First-principles data

crystal  symmetry  method  remark  direct-transition absorption onset at α = 1 × 10⁴ cm⁻¹ [eV]  calculated blueshift of the absorption onset from the bandgap [eV]  direct-transition absorption onset at α = 10 × 10⁴ cm⁻¹ [eV]  direct optical absorption coefficient α at λ = 589 nm [per μm]  ideal PCE at 0.5 μm absorber thickness (direct transitions only) [%]
Pb2TmSbO6  R-3  r²SCAN shifted to the HSE06 gap  4f levels left out  3.99  0.00  4.45  0.00  0.0
C<sub>15</sub>H<sub>9</sub>BrN<sub>2</sub>O<sub>3</sub>S  P-1  r²SCAN+rVV10 shifted to the HSE06 gap  -  3.14  0.21  3.40  0.00  3.4
C<sub>12</sub>H<sub>14</sub>CdN<sub>4</sub>O<sub>7</sub>S  Cc  r²SCAN+rVV10 shifted to the HSE06 gap  -  3.57  0.05  4.84  0.00  0.8
YAgZnF6  P-31c  r²SCAN shifted to the HSE06 gap  -  5.42  0.81  7.81  0.00  0.0
RaSrGa4O8  Imm2  r²SCAN shifted to the HSE06 gap  -  4.87  0.04  5.43  0.00  0.0
TaSb<sub>3</sub>O<sub>8</sub>  Pc  r²SCAN shifted to the HSE06 gap  -  3.96  0.45  4.39  0.00  0.1
ZrHSI  R3m  r²SCAN+rVV10 shifted to the HSE06 gap  -  2.85  0.29  2.93  0.00  5.7
Na<sub>2</sub>LiY<sub>3</sub>Se<sub>6</sub>  C2/m  r²SCAN+rVV10 shifted to the HSE06 gap  -  3.64  1.02  3.69  0.00  0.6
Li<sub>3</sub>AuSe<sub>2</sub>  Ibam  r²SCAN shifted to the HSE06 gap  -  3.49  0.63  3.80  0.00  1.4
Sr5SnS6  C2/m  r²SCAN+rVV10 shifted to the HSE06 gap  -  3.45  0.67  3.84  0.00  1.8
Cu4W3MoO16  P1  r²SCAN shifted to the HSE06 gap  -  3.48  0.08  3.80  0.00  1.3
Li4DyEr3S8  R-3m  r²SCAN shifted to the HSE06 gap  4f levels left out  3.92  1.03  3.98  0.00  0.1